## tetragonal hafnium dihydride (101)/orthorhombic silver(III) oxide (010)
r2SCAN+rVV10 with HSE06 band edges results
remark: this method failed a lab check: a barrier's change between two metals on one substrate
φ_Bn: 0.368 eV
φ_Bp: 1.33 eV